Crystal & Symmetry & Case & Method & Remark & Result & expt. \\
\hline
(100) Hg₃S₄Tl₂ surface & C2/c, monoclinic & outermost layer TlS, subsurface S & r2SCAN+rVV10 & - & outward relaxation of surface S atoms relative to the slab center 0.11 angstrom; outward relaxation of surface Tl atoms relative to the slab center -0.11 angstrom & - \\
Ag₅Ga₂Mg₄ & P2/m, monoclinic & - & r²SCAN & - & Bader volume averaged over Mg sites 6.4 Å^3; Bader volume averaged over Ag sites 25.6 Å^3; Bader volume averaged over Ga sites 23.0 Å^3 & - \\
Bi₂CsTl₆ & P4/mmm, tetragonal & - & r2SCAN+rVV10 & - & electronic density of states at the Fermi level N(EF) 0.53 per eV per atom & - \\
Co3Se4 & C2/m & - & r²SCAN & - & enthalpy of formation -0.3 eV/atom & Co0.75Se (alloy, γ): formation enthalpy -54.5 kJ/mol, or -0.323 eV/atom (298.15 K, recalculated from 700 K with estimated heat capacity, electrochemical cell EMF) \\
CsHgI₅Sr & C2/c, monoclinic & - & r2SCAN+rVV10 & - & modulus of the strontium nuclear quadrupole coupling e²Qq/h 36.7 MHz; highest Sr NQR frequency 6.10 MHz & - \\
Nb₉O₂₅V & I4̄, tetragonal & - & r²SCAN & - & n (E ⊥ c) 2.312; n (E ∥ c) 2.282 & - \\
CsLaZn2Br8 & R-3 & - & r2SCAN+rVV10 & - & enthalpy of formation -1.6 eV/atom & - \\
GaHo₃O₆ & Cmc2₁, orthorhombic & - & r²SCAN & - & Bader partial charge averaged over Ho sites 2.19 e; Bader partial charge averaged over Ga sites 1.85 e; Bader partial charge averaged over O sites -1.40 e & - \\
FeNb₂PtSn₂ & I4̄2d, tetragonal & - & HSE06 & - & enthalpy of formation -0.3 eV/atom & - \\
monoclinic O₂Zr & - & Ti at an interstitial site, in the growth that favours it most & r2SCAN with HSE06 band edges & - & formation energy at the VBM for charge state +4 -10.80 eV; formation energy at the VBM for charge state +3 -8.30 eV; formation energy at the VBM for charge state +2 -5.20 eV; formation energy at the VBM for charge state 0 3.19 eV; formation energy at the VBM for charge state -1 7.81 eV; formation energy at the VBM for charge state -2 12.78 eV & - \\
Fm-3m Xe(100) on P63mc CdSe(10-10), fit 3 & - & - & r2SCAN+rVV10 & - & work of separation 0.159 J/m2; closest atomic contact across the interface 3.63 angstrom; interface dipole (ID) -0.263 eV & - \\
FeLiNd₂O₆ & R3̄, rhombohedral & - & HSE06 & 4f moments left out & maximum absolute local magnetic moment on Fe (atomic-sphere integration) 2.67 μB & - \\
CN₂Nb₃ & P2₁, monoclinic & - & MACE-MPA-0 (machine-learned potential) & without LO-TO splitting & highest-frequency Γ mode without LO–TO splitting 599 cm^-1 & - \\
CaNi₄Si₄Y & P4/mmm, tetragonal & - & r²SCAN & - & Bader partial charge averaged over Ca sites 1.38 e; Bader partial charge averaged over Y sites 1.73 e; Bader partial charge averaged over Ni sites -0.59 e; Bader partial charge averaged over Si sites -0.19 e & - \\
CaAg2Ge & Cmc21 & - & r²SCAN & - & (ρλ)_max (worst transport axis) 27.2 ×10⁻¹⁶ Ω m² & - \\
BaCuLa₂S₅ & I4/mcm, tetragonal & - & r²SCAN & - & EF-referenced center of mass of the occupied Cu 3d partial DOS -2.46 eV; electron occupation of the 3p subshell per sulfur atom 4.9; EF-referenced center of mass of the occupied S 3p partial DOS -2.27 eV & - \\
Au₃CsS₂ & P3̄m1, trigonal & neutral Cs vacancy defect, 36-atom cell, from the pure elements & MACE-MPA-0 (machine-learned potential) & - & E_form 3.0 eV & - \\
Br₈In₂PbU & P1̄, triclinic & - & HSE06 & - & maximum absolute local magnetic moment on U (atomic-sphere integration) 1.94 μB & - \\
As₄Ba₃In₂ & C2/m, monoclinic & at 300 K & r2SCAN+rVV10 & - & cubic anharmonicity of the forces at classical thermal amplitudes as a percentage of the harmonic term 22; percent of heat-carrying phonon scattering due to four-phonon processes 10; percentage of κ_lat carried by phonon coherences 6 & - \\
Sb3Se2 & R-3m & (10-14) surface & r2SCAN+rVV10 & - & E_surf 0.3 J/m2 & - \\
LaRh2SbP & P4/nmm & - & r²SCAN & - & shear modulus G 62.1 GPa; modulus of elasticity in tension 162 GPa; lateral contraction ratio ν 0.30; theoretical density 8.51 g/cm³; bulk modulus of elasticity 137 GPa; Ranganathan–Ostoja-Starzewski anisotropy index 0.03 & - \\
zincblende AsGa & - & Sn–O defect pair (Sn_Ga–O_As) & HSE06 & shallow levels aren't counted & most positive stable charge state 2 e; lowest stable net charge 0 e & - \\
Au₄InMg₂Y & R3̄m, rhombohedral & - & r²SCAN & metallic, and in good metals electrons carry most of the heat & bulk-to-shear modulus ratio 2.86; longitudinal sound velocity vL 3.34 km s⁻¹; transverse acoustic velocity 1.63 km s⁻¹; vm 1.83 km s⁻¹; ΘD 201 K; minimum lattice thermal conductivity 0.50 W/(m K) & - \\
Sr2AuSb & Fm-3m & - & r²SCAN & - & net magnetic moment μ 0.0 μB per atom & - \\